Formula, Space group, Theory, Result
cubic Sc₄As₃, "I4̄3d, no. 220", r2SCAN, C11 172 GPa; C12 50.9 GPa; C44 41.3 GPa
Y3ScIr4, P4/mmm, r2SCAN, C11 209 GPa; C12 94.7 GPa; C13 130 GPa; C33 211 GPa; C44 63.0 GPa; C66 58.8 GPa
monoclinic Sc₄Bi₂PSe, "P2/m, no. 10", r2SCAN, C11 132 GPa; C12 40.3 GPa; C13 55.7 GPa; C22 131 GPa; C23 57.2 GPa; C33 128 GPa
Na2BeSiO4, P21/c, r2SCAN, C11 185 GPa; C12 70.7 GPa; C13 71.4 GPa; C22 149 GPa; C23 38.9 GPa; C33 165 GPa
monoclinic Ba₂In₂Sn, "C2/m, no. 12", r2SCAN, C46 -1.4 GPa
orthorhombic AgF₃, "Pnma, no. 62", r2SCAN, C44 10.1 GPa; C55 36.2 GPa; C66 9.1 GPa
tetragonal Y₄Mg₃Ga, "P4/mmm, no. 123", r2SCAN, C11 71.5 GPa; C12 36.2 GPa; C13 40.8 GPa; C33 63.7 GPa; C44 51.7 GPa; C66 44.2 GPa
monoclinic La₆SbAs₂S₃, "C2/m, no. 12", r²SCAN+rVV10, C11 167 GPa; C12 26.5 GPa; C13 28.9 GPa; C22 130 GPa; C23 70.8 GPa; C33 124 GPa